Simulation summary

BaZrO3 (R-3c)
functional: PBEsol
unit cell volume (hexagonal axes): 437.3 Å³
number of atoms in the cell: 30

LiPb2BiO4 (Pmmn)
functional: r²SCAN+rVV10
cell volume (16 atoms): 301.4 Å³